Calculated properties

alpha-LaB₃O₆ | HSE06 | conventional cell volume 422.8 Å³ | number of formula units Z 4
Hg₃SnS₄ [P-43m, No. 215] | HSE06 | volume of the conventional unit cell (8 atoms) 222.5 Å³ | volume per atom 27.81 Å³
cristobalite-type BPO₄ [I-4, No. 82] | PET-OMAD-S+D3(BJ) (machine-learned potential) | unit cell volume 124.9 Å³ | number of formula units Z 2
Ti₂HfN₄ [Cmcm, No. 63] | r²SCAN+rVV10 | unit cell volume 286.2 Å³ | number of atoms in the cell 28 | volume per atom 10.22 Å³
AlGa₃P₃As [Amm2, No. 38] | HSE06 | unit-cell volume 336.6 Å³ | number of formula units Z 2
Y₄OS₃ [Cmmm, No. 65] | LDA | unit cell volume (Z = 2) 292.3 Å³
AuBaGe₂ [Cmcm, No. 63] | PBEsol | unit cell volume (16 atoms) 382.3 Å³ | volume per atom 23.89 Å³
CsRb2Na3P2 [R-3m] | r²SCANh | conventional cell volume (hexagonal axes, 24 atoms) 866.9 Å³
cubic KCdF3 [Pm-3m] | PBE | volume of the unit cell (Z = 1) 89.34 Å³
CuAgBr₂ [P3m1, No. 156] | GFN1-xTB (tight binding) | volume of the conventional unit cell (4 atoms) 110.8 Å³ | volume per atom 27.71 Å³
ScGa₂N₃ [P3m1, No. 156] | LDA | unit cell volume 73.38 Å³ | number of formula units Z 1 | volume per atom 12.23 Å³
Al₃IrTa₂ [P6₃/mmc, No. 194] | BEEF-vdW | volume of the conventional unit cell (Z = 2) 186.2 Å³
LuTaO4 [Cmmm] | PBEsol | conventional cell volume (12 atoms) 153.0 Å³ | volume per atom 12.75 Å³
Nb₂Te₉ [C2/c, No. 15] | rev-vdW-DF2 | unit cell volume (44 atoms) 1405 Å³
Ga₂Y₅Ge₂ [Cmce, No. 64] | r2SCAN | volume of the unit cell (36 atoms) 890.6 Å³
B₂CS [I-42d, No. 122] | PET-OMat-S (machine-learned potential) | volume of the conventional unit cell (Z = 4) 141.8 Å³
PtSe₂ [C2/m, No. 12] | r²SCAN+D3(BJ) | unit cell volume (Z = 4) 262.1 Å³
CaSr₃S₄ [Pm-3m, No. 221] | PBEsol | unit cell volume (8 atoms) 204.8 Å³
YPb₂SbO₆ [P2/c, No. 13] | r2SCAN | unit cell volume (40 atoms) 579.6 Å³
BiZrY [I4/mmm, No. 139] | r²SCAN+rVV10 | cell volume (12 atoms) 315.2 Å³
IrRh₃ [P6₃/mmc, No. 194] | MACE-MPA-0 (machine-learned potential) | volume of the unit cell (Z = 2) 113.1 Å³
MnPdZn [P4/mmm] | r2SCAN | unit cell volume 86.34 Å³ | number of formula units Z 2
LaCaSr₂Se₄ [P2/m, No. 10] | r²SCAN+rVV10 | unit cell volume 228.1 Å³ | number of formula units Z 1 | volume per atom 28.51 Å³
BaSi2 [I41/amd] | CHGNet 0.3.0 (machine-learned potential) | unit cell volume 309.9 Å³ | number of formula units Z 4